We ran r2SCAN meta-GGA on Pu2Pt2Sn in No. 127 (remark: other calculations of this phase find no net moment) and found that its magnetic moment per formula unit is 10.21 μB.

When GaPSe2S2 in No. 16 is calculated with r2SCAN+rVV10, the total spin moment per formula unit is 0.00 μB.

When CaFeSiB3 in No. 139 is calculated with r2SCAN meta-GGA, the total magnetic moment is 0.00 μB per formula unit.

When Eu7Cl2F12 in No. 174 is calculated with r2SCAN meta-GGA, the net moment per formula unit is 49.00 μB.

We ran r2SCAN meta-GGA on KTi3Bi3Te in No. 69 and found that its net magnetic moment is 0.00 μB per formula unit.

We ran r2SCAN+rVV10 on Mn3Te2Se4 in No. 156 and found that its magnetic moment per formula unit is 9.3 μB.

When cubic Co3O4 is calculated with B3LYP (remark: in its own antiferromagnetic order), the magnetic moment is 0.00 μB/formula unit.

We ran r2SCAN meta-GGA on PbZn16Hf15O48 in R3 and found that its magnetic moment is 0.00 μB/formula unit.

We ran r2SCAN meta-GGA on Fe5Co2Ni5 in No. 12 (remark: another spin order may be lower) and found that its M_tot per f.u. is 21.49 μ_B.

When PdF2 in Pa-3 is calculated with HSE06 hybrid DFT, the magnetic moment is 0.00 μB/formula unit.

We ran LDA+U on Sr2CrTaO6 in No. 127 (remark: not the ground state) and found that its total spin moment is 3.0 μB per formula unit.

We ran r2SCAN meta-GGA on LiHfSe2 in No. 164 and found that its net magnetisation is 0.00 μB per formula unit.

We ran r2SCAN meta-GGA on NaLuS2 in No. 166 and found that its net magnetisation is 0.00 μB per formula unit.

When PbBi2Te2Se2 in R-3m is calculated with HSE06+D3, the magnetic moment per formula unit is 0.00 μB.

We ran rVV10 on C10H12Br2CuN4O2 in P-1 (remark: other calculations of this phase find no net moment) and found that its magnetic moment per formula unit is 1.00 μB.

When Ba3NSe in No. 63 is calculated with r2SCAN meta-GGA, the magnetic moment is 0.00 μB per formula unit.